Calculated properties

Task: estimate the r2SCAN result for amorphous Sn75Zn25 oxide (remark: a learned potential made the glass).
Answer: ε(0) 15.615

Q: What does r2SCAN with HSE06 band edges give for N on O's site in Ba2ScO3F [I4mm] (site 2a at 0 0 0.48, in the growth that favours it most)?
A: The charge-state +1 formation energy (EF at the VB maximum) is 0.56 eV, the charge-state 0 formation energy (EF at the VB maximum) is 1.82 eV and the charge-state -1 formation energy (EF at the VB maximum) is 4.15 eV.

Q: What does strained cells' stresses (r2SCAN) give for Si₂Te₃ [C2, no. 5] (temperature: 600, bands: hse06, carriers: electrons, doping: 19)?
A: The AMSET input longitudinal modulus is 23 GPa.

Q: What does r2SCAN give for CoPt₆Cu [Fm3̄m, no. 225]?
A: The total DOS at the Fermi energy calculated with SOC is 1.10 per eV per atom and the E_coh with spin-orbit coupling is 5.02 eV atom⁻¹.

Task: estimate the r2SCAN result for Ba2Fe2Si2C [C2/m].
Answer: stiffness coefficient c46 4.0 GPa

Q: What does r2SCAN give for LaTaSe₃ [C2/m, no. 12]?
A: The total DOS at the Fermi energy calculated with SOC is 0.33 per eV per atom.

Q: What does PBEsol give for Mg2CoIrSn2 [P-4m2]?
A: The incompressibility is 87 GPa.

Task: estimate the HSE06 with spin–orbit coupling result for holes in Li₃(TeO₃)(OH) [P2₁/m, no. 11].
Answer: Seebeck coefficient at 600 K and a carrier concentration of 1e+18 cm⁻³ 730 μV/K, Seebeck coefficient at 600 K and a carrier concentration of 1e+19 cm⁻³ 532 μV/K, Seebeck coefficient at 600 K and a carrier concentration of 1e+20 cm⁻³ 335 μV/K and Seebeck coefficient at 600 K and a carrier concentration of 1e+21 cm⁻³ 152 μV/K